Computed values

Within r²SCAN, tetragonal V₂CrCo [P4/mmm, tetragonal] is found to have a density of 7.30 g/cm³. orthorhombic NiAu₄Cu₃ [Pmmm, orthorhombic] was studied in r²SCAN, where its lattice constant a equals 3.465 Å, its lattice constant b equals 4.073 Å, its lattice constant c equals 8.140 Å, its density equals 14.99 g/cm³ and its mean distance to the nearest neighbour equals 2.661 Å. Within r²SCAN, Ta2NbMo3 [P4/mmm] is found to have a lattice constant a of 3.216 Å, a lattice constant c of 9.650 Å, a density of 12.36 g/cm³ and a mean distance to the nearest neighbour of 2.784 Å. Within r²SCAN+rVV10, triclinic AuPaBr₆ [P1̄, triclinic] is found to have a mean Bader basin volume (Au) of 27.0 Å³, a mean Bader basin volume (Pa) of 18.8 Å³ and a mean Bader basin volume (Br) of 36.2 Å³. Within GFN1-xTB (tight binding), monoclinic Sn₃Ge₇Si₂ [Cm, monoclinic] (+2% biaxial strain parallel to (010)) is found to have an energy relative to the unstrained cell of 6.879 meV/atom and a mean in-plane stress, positive in tension of 1.946 GPa. Within r²SCAN, monoclinic W₂Co₃Pt₄ [C2/m, monoclinic] (remark: metallic, and in good metals electrons carry most of the heat) is found to have a bulk over shear modulus of 2.24, a longitudinal sound speed of 4.89 km/s, a transverse sound speed of 2.59 km/s, a mean sound speed of 2.89 km/s, a Debye temperature of 358 K and a minimum lattice thermal conductivity of 0.97 W/(m K). Within r²SCAN, InNbWN4 [C2] is found to have an energy of formation of -0.57 eV per atom. Within HSE06, orthorhombic BaGdFe₂O₅ [Pmma, orthorhombic] is found to have a sizes of the largest moments within atomic spheres (Gd) of 6.91 μB, a sizes of the largest moments within atomic spheres (Fe) of 3.78 μB and a sizes of the largest moments within atomic spheres (O) of 0.14 μB. Within PBEsol+D3(BJ), SrLaCd2Si2 [Pmma] is found to have a calculated band gap of 0.00 eV. orthorhombic Zn₂SnSiN₄ [Pmn2₁, orthorhombic] was studied in r²SCAN (remark: signs depend on the cell's orientation), where its electrons' part of the Pockels coefficient (r13) equals 0.03 pm/V, its electrons' part of the Pockels coefficient (r23) equals 0.01 pm/V, its electrons' part of the Pockels coefficient (r42) equals 0.01 pm/V, its electrons' part of the Pockels coefficient (r51) equals 0.03 pm/V and its electrons' part of the Pockels coefficient (r33) equals -0.53 pm/V. Within r²SCAN+rVV10 and r²SCAN, orthorhombic Ba₂ZnAs₂ [Ibam, orthorhombic] is found to have an electron Frohlich coupling of 1.13, an electron polaron binding of 24 meV, an electron polaron mass of 0.60 m_e and a mean longitudinal polar phonon of 21 meV. tetragonal AgCuB₂Se₄ [I4̄, tetragonal] (temperature: 900, bands: hse06, doping: 19) was studied in r²SCAN's bands fitted to HSE06's (with spin-orbit coupling), where its band gap of the bands used, in HSE06 with spin-orbit coupling, negative for an overlap equals 2.58 eV. Ta6Fe5Rh [Immm] was studied in r²SCAN, where its states at the Fermi level per eV per atom of its element (Ta 5d) equals 0.67, its states at the Fermi level per eV per atom of its element (Fe 3d) equals 0.48 and its states at the Fermi level per eV per atom of its element (Rh 4d) equals 0.33. Within r²SCAN, Y2Co3Ga4 [Fmmm] is found to have a field gradient Vzz (Y) of -5.50 ×10²¹ V/m², a field gradient's asymmetry (Y) of 0.02, a field gradient Vzz (Ga) of -6.90 ×10²¹ V/m², a field gradient's asymmetry (Ga) of 0.33, a quadrupole coupling size (Ga) of 28.5 MHz and a highest NQR line (Ga) of 14.5 MHz. trigonal BaLaCu₂As₂ [P3̄m1, trigonal] was studied in mBEEF (remark: doubtful: it includes the strain energy of another functional's geometry), where its energy of formation equals -0.95 eV per atom. a (110)-oriented tetragonal Mg₅Pd surface [P4/mmm, tetragonal] (9.1 Å slab) was studied in r²SCAN, where its surface energy equals 0.89 J/m². N-type carriers in chalcopyrite MgSnAs₂ [I4̄2d, tetragonal] was studied in r²SCAN with spin–orbit coupling, where its highest power factor over relaxation time (300 K) equals 2.1 ×10¹⁰ W/(m K² s), its highest power factor over relaxation time (600 K) equals 14 ×10¹⁰ W/(m K² s) and its highest power factor over relaxation time (900 K) equals 38 ×10¹⁰ W/(m K² s). SrGeRuO5 [C2/c] was studied in r²SCAN, where its field gradient Vzz (Sr) equals 9.21 ×10²¹ V/m², its field gradient's asymmetry (Sr) equals 0.52, its quadrupole coupling size (Sr) equals 67.9 MHz, its highest NQR line (Sr) equals 11.1 MHz, its field gradient Vzz (Ge) equals 1.56 ×10²¹ V/m² and its field gradient's asymmetry (Ge) equals 0.18. Within r²SCAN+rVV10, stannite-type Cu₂ZnGeSe₄ is found to have a shear modulus of 30 GPa and a Young's modulus of 79 GPa. Within HSE06, Ba3MgTaNbO9 [P3m1] is found to have a calculated band gap of 4.52 eV. Within r²SCAN, HfZr3O8 [I-42m] is found to have a hole mass (in the ab plane) of 3.5 m_e and a hole mass (along c) of 0.99 m_e. Within r²SCAN, triclinic Ag₇AlF₁₂ [P1̄, triclinic] is found to have an elastic constant (C44) of 15.5 GPa, an elastic constant (C55) of 16.8 GPa, an elastic constant (C66) of 19.3 GPa, an elastic constant (C14) of 7.4 GPa, an elastic constant (C15) of -11.4 GPa and an elastic constant (C16) of 12.7 GPa. Within r²SCAN, the Mössbauer hyperfine parameters of 119Sn in hexagonal TbRhSn [P6̄2m, hexagonal] is found to have an isomer shift against CaSnO3 or SnO2 (Sn) of 1.71 mm/s, a quadrupole splitting (Sn) of 0.59 mm/s, a field gradient Vzz (Sn) of -7.08 ×10²¹ V/m² and a field gradient's asymmetry (Sn) of 0.23. Within GGA-PBEsol, tetragonal MgZrAg [P4/nmm, tetragonal] is found to have an energy of formation of -0.16 eV per atom.